V3S2 in I4/mmm by vdW-DF2 → lowest optical phonon at the zone centre (negative if imaginary) 69.02 cm⁻¹
SC16 GaAs in Pa-3 by BEEF-vdW → lowest optical phonon at the zone centre (negative if imaginary) 71.27 cm⁻¹
Li2MgBr4 in Cmmm, sheared by +2.25% between the [100] and [001] axes by vdW-DF3-opt1 → lowest optical phonon at the zone centre (negative if imaginary) 72.90 cm⁻¹
Ti4Si2CN in P-3m1 by HSE06 → lowest optical phonon at the zone centre (negative if imaginary) 125.0 cm⁻¹
NaLiCd3O4 in Cm by PBEsol → lowest optical phonon at the zone centre (negative if imaginary) 59.28 cm⁻¹
Hf4ZrS5Se5 in P3m1 by SevenNet-0+D3(BJ) (machine-learned potential) → lowest optical phonon at the zone centre (negative if imaginary) 14.53 cm⁻¹
Cs3RbCu2P2 in Pm, -1.2% (100) biaxial strain by r²SCAN → lowest optical phonon at the zone centre (negative if imaginary) 37.68 cm⁻¹
Eu3Mg4Y in P4/mmm by SevenNet-l3i5 (machine-learned potential) → lowest optical phonon at the zone centre (negative if imaginary) 38.14 cm⁻¹
Lu4Au3Li in P4/mmm by HSE06 → lowest optical phonon at the zone centre (negative if imaginary) 37.04 cm⁻¹
CdHgZn2S4 in R3m by Stillinger-Weber (force field) → lowest optical phonon at the zone centre (negative if imaginary) 48.57 cm⁻¹
Zn2SnSiN4 in I-4 by r2SCAN+D3(BJ) → lowest optical phonon at the zone centre (negative if imaginary) 162.6 cm⁻¹, mean electronic relative permittivity 5.658, long-wavelength refractive index (mean over directions) 2.379
Pt in P63/mmc by EAM (force field) → lowest optical phonon at the zone centre (negative if imaginary) 28.95 cm⁻¹
Zr2PtPd in Amm2 by MACE-MPA-0 (machine-learned potential) → lowest optical phonon at the zone centre (negative if imaginary) 91.73 cm⁻¹
Pt2Cd3 in P-3m1 by PBEsol → lowest optical phonon at the zone centre (negative if imaginary) 78.71 cm⁻¹
MgScTa in P3m1 by r²SCAN → lowest optical phonon at the zone centre (negative if imaginary) 111.8 cm⁻¹, resistivity from phonons at 300 K (in the basal plane) 40.20 μΩ cm, resistivity from phonons at 300 K (along c) 137.0 μΩ cm, electrons' mean free path at 300 K 6.425 nm
TaW3 in Immm, -2% (001) biaxial strain by r²SCAN → lowest optical phonon at the zone centre (negative if imaginary) 140.9 cm⁻¹
C6N6O3 in P63/m, pressurized to 1 GPa by r2SCAN+D3(BJ) → lowest optical phonon at the zone centre (negative if imaginary) 74.35 cm⁻¹
NaRuF6 in P312 by SevenNet-0 (machine-learned potential) → lowest optical phonon at the zone centre (negative if imaginary) 58.96 cm⁻¹
LiYAuAl in F-43m by vdW-DF → lowest optical phonon at the zone centre (negative if imaginary) 131.1 cm⁻¹
Y6InSnC2 in Fm-3m by LDA → lowest optical phonon at the zone centre (negative if imaginary) 59.03 cm⁻¹
CaYIr in F-43m by PBEsol → lowest optical phonon at the zone centre (negative if imaginary) 134.0 cm⁻¹
strontium hafnium oxide in Cmcm, using the SrPtO3 cell parameters by r2SCAN+D3(BJ)-ATM → lowest optical phonon at the zone centre (negative if imaginary) 56.61 cm⁻¹, mean electronic relative permittivity 4.154, long-wavelength refractive index (mean over directions) 2.038
LiAlF4 in Cmmm by PBEsol → lowest optical phonon at the zone centre (negative if imaginary) 83.14 cm⁻¹
Ga4AlBN6 in R3, +2% strain along the [0001] axis, no transverse cell relaxation by PBEsol → lowest optical phonon at the zone centre (negative if imaginary) 158.4 cm⁻¹, mean electronic relative permittivity 5.682, long-wavelength refractive index (mean over directions) 2.384, birefringence (extraordinary less ordinary index) 0.093